{"formula": "Cd₄TeSe₃", "sg": "Pmm2, No. 25", "xc": "DD-RSH-CAM with spin-orbit coupling", "calculated band gap [eV]": 1.56}
{"formula": "Cs₂LiIrCl₆", "sg": "Fm3̄m, No. 225", "xc": "DFT-PBEsol", "static dielectric constant": 25.5}
{"formula": "WMo", "sg": "Cmmm", "xc": "DFT-r2SCAN", "shear modulus [GPa]": 144, "Young's modulus [GPa]": 372}
{"formula": "YFeRuP2", "sg": "I-4m2", "case": "99Ru Mössbauer spectrum", "xc": "DFT-r2SCAN", "isomer shift against Ru metal (Ru) [mm/s]": -0.31, "quadrupole coupling (Ru) [mm/s]": 0.09, "field gradient Vzz (Ru) [×10²¹ V/m²]": 1.17, "field gradient's asymmetry (Ru)": 0.00}